DFT results

We ran r2SCAN on ZrTaN2 (space group P63/mmc) and found that its spectral width of the transparent region above the lowest plasmon frequency is 0.00 eV, its bandwidth of hyperbolic dispersion is 0.00 eV, its C* (CIE L*C*h) is 11, its lightness index L* is 84, its a* (CIE 1976 L*a*b*) is -3 and its CIE b* is 10.
When tetragonal calcium thiocyanate (space group P-4m2, #115) is calculated with HSE06, the theoretical Eg is 4.4 eV.
When rhombohedral Ga₅P₃As₂ (space group R3m, #160) (-1.5% uniaxial strain along [1-100]) is calculated with PBE, the conduction-band effective mass is 0.07 m_e.
When C15 Laves phase BaPd2 (space group Fd-3m) is calculated with PBEsol, the N(E) within ~0.4 eV of EF is 0.296 states/eV per atom.